DFT results

VCrFe₆ [Pm3̄, No. 200]; DFT (r2SCAN); energy above hull: 101 meV/atom; cohesive energy: 4.49 eV/atom; states at Fermi level: 0.57 per eV per atom; unenhanced Sommerfeld coefficient: 10.80 mJ/(mol K²); density: 7.44 g/cm³
Nb₃Mo₄Cr [P4/mmm, No. 123]; DFT (r2SCAN); energy above hull: 103 meV/atom; cohesive energy: 5.67 eV/atom; states at Fermi level: 0.51 per eV per atom; unenhanced Sommerfeld coefficient: 9.68 mJ/(mol K²); density: 9.31 g/cm³
La2O2Te [I4/mmm]; DFT (r2SCAN); entropy at 298.15 K: 156.15 J/(mol K)
Mg5In2Ga5 [C2/m]; DFT (r2SCAN); energy above hull: 94 meV/atom; cohesive energy: 2.36 eV/atom; states at Fermi level: 0.34 per eV per atom; unenhanced Sommerfeld coefficient: 9.7 mJ/(mol K²); density: 4.82 g/cm³